[MACE-MPA-0 (machine-learned potential)] SrCa3Rh2Ag2N2 in #69: bulk modulus = 59 GPa
[HSE06] NaBr·2H2O in P21/c, (010) surface, ending in H over O, from the bulk band edges: surface electron affinity = 1.6 eV
[r2SCAN] In2AlGa3As6 in #1, using the In2AlGa3P6 cell parameters: lowest optical phonon at the zone centre (negative if imaginary) = 43.65 cm⁻¹, mean electronic relative permittivity = 10.11, long-wavelength refractive index (mean over directions) = 3.180
[r²SCAN+rVV10] orthorhombic SiAs2, for T = 600 K: lattice thermal conductivity (a) = 2.6 W/(m K), lattice thermal conductivity (b) = 0.87 W/(m K), lattice thermal conductivity (c) = 19 W/(m K)
[OFR2] ScHfRhCo in #216 (remark: doubtful: it includes the strain energy of another functional's geometry): formation energy = -0.7 eV per atom
[r2SCAN] CaZnPH in #166: lowest optical phonon at the zone centre (negative if imaginary) = 94.37 cm⁻¹
[r²SCAN+rVV10] cubic potassium chloride (100) on cubic YNiSb(100): work of separation = 0.705 J/m², shortest distance across = 2.71 Å, interface dipole = -2.38 eV
[r²SCAN+U] Ba2ZrMoO6 in I4/mmm: energy above hull = 2 meV/atom, density = 6.50 g/cm³
[r2SCAN] Ca2MgAu6 in #164: elastic constant (C11) = 94.9 GPa, elastic constant (C12) = 72.7 GPa, elastic constant (C13) = 80.0 GPa, elastic constant (C33) = 107 GPa, elastic constant (C44) = 14.6 GPa, elastic constant (C14) = 3.8 GPa
[r2SCAN] TbCu4Ag in F-43m: mean Bader charge (Tb) = 1.54 e, mean Bader charge (Cu) = -0.28 e, mean Bader charge (Ag) = -0.40 e
[r2SCAN] Hf4AlGe in #97: absorption of a small sphere in water (400 to 700 nm) = 14 μm²/μm³, absorption of a small sphere in water (700 to 1350 nm) = 6.3 μm²/μm³
[r²SCAN+D3(BJ)] Mg2Zn3Se4Te in #160, uniaxial strain ε = -1.2% along [1-100]: energy relative to the unstrained cell = 0.711 meV/atom, uniaxial stress, positive in tension = -0.759 GPa
[r²SCAN+U] Sr2LaMoO6 in #14: largest spin moment within a sphere = 0.53 μB, best other order less best altermagnet = -5.7 meV per magnetic atom
[r2SCAN] Sc6SnP2S3 in #12: electrons per atom (filled shells, P 3p) = 4.1, band centre from the Fermi level (filled shells, P 3p) = -3.49 eV, electrons per atom (filled shells, S 3p) = 4.8, band centre from the Fermi level (filled shells, S 3p) = -5.16 eV
[LDA] WH in #194: volume = 9 Å³ per atom
[r2SCAN] PdCu in #166: resistivity times mean free path, ρλ (in the basal plane) = 7.294 10⁻¹⁶ Ω m², resistivity times mean free path, ρλ (along c) = 11.95 10⁻¹⁶ Ω m²
[r2SCAN] Ba4CuZn2Si20 in #40: field gradient Vzz (Cu) = 0.45 ×10²¹ V/m², field gradient's asymmetry (Cu) = 0.30, quadrupole coupling size (Cu) = 2.37 MHz, highest NQR line (Cu) = 1.20 MHz
[HSE06 with spin–orbit coupling] K2YF5 in #62, hole transport (remark: The holes are so heavy that they may hop rather than move in bands, which the calculation assumes): Seebeck coefficient at 900 K (doping 1e+18 per cm³) = 871 μV/K, Seebeck coefficient at 900 K (doping 1e+19 per cm³) = 673 μV/K, Seebeck coefficient at 900 K (doping 1e+20 per cm³) = 474 μV/K, Seebeck coefficient at 900 K (doping 1e+21 per cm³) = 276 μV/K
[r2SCAN] Na3TlRh2O6 in #12: electron effective mass = 0.55 electron masses
[PET-MAD-S 1.6+D3(BJ) (machine-learned potential)] Ta3Nb3As3Sb2P in C2: lowest optical phonon at the zone centre (negative if imaginary) = 84.02 cm⁻¹
[HSE06 with spin–orbit coupling] AlxGa1−xN (x = 0.375)–AlxGa1−xN (x = 0.75) heterointerface (substrate: Al0.5625Ga0.4375N(0001)) (remark: this method failed a lab check: barrier for holes): hole barrier from the first layer into the second = 0.247 eV
[PBEsol] Pt4NiHg in #123, using the Pt4NiZn cell parameters: mean distance to the nearest neighbour = 2.620 Å, mean distance from the Hg site to its 12 nearest neighbours = 2.795 Å
[r²SCAN shifted to the HSE06 gap] Na3LiHf2O6 in C2/m: refractive index at long wavelengths = 1.81, electronic permittivity = 3.28, refractive index at 589 nm = 1.84, birefringence at long wavelengths = 0.067, birefringence at 589 nm = 0.072, Abbe number = 47
[r2SCAN] NaLa2(CO3)3F in #187: density = 4.26 g/cm³, energy above competing phases = -6 meV/atom, cohesive energy = 6.19 eV/atom